First-principles data

formula	symmetry	system	method	remark	result
HfO4Zr	P2/c	-	r²SCAN	without LO-TO splitting	highest optical phonon frequency at Γ 777 cm⁻¹
NiTi2Zn5	I4/mmm	-1% (110) biaxial strain	HSE	-	density of electronic states g(E) within roughly 0.2 eV on either side of the Fermi level 0.476 states/eV per atom; strain energy per atom 0.998 meV/atom; average in-plane stress (σxx + σyy)/2 (tensile > 0) -1.063 GPa
CoIrNb	P6_3/mmc	-	r²SCAN	-	free-carrier plasma frequency 3.20 eV; rms band velocity at the Fermi level 3.29 ×10⁵ m/s; interconnect figure of merit ρλ 18.8 ×10⁻¹⁶ Ω m²; ħω_p,min 2.69 eV; largest principal value of ωp 4.04 eV; resistivity scaling figure of merit ρλ for the best axis 11.9 ×10⁻¹⁶ Ω m²
Br5HfIRb2	I4mm	-	GGA-PBEsol	-	average high-frequency dielectric constant 3.668; orientationally averaged refractive index in the long-wavelength limit 1.915; optical anisotropy Δn (ne − no) 0.039